Computed values

Ba3ScBi3 [Cmce] by r2SCAN+rVV10 → distance to the next valence band 0.09 eV
Na2PbCeSe4 [P2/m] by r2SCAN+rVV10 → distance to the next valence band 0.70 eV
K3Tl3CdF8 [R-3m] by DFT (r2SCAN) → distance to the next valence band 0.00 eV
NaMoO2(PO4) [P21/c] by DFT (r2SCAN) → distance to the next valence band 0.00 eV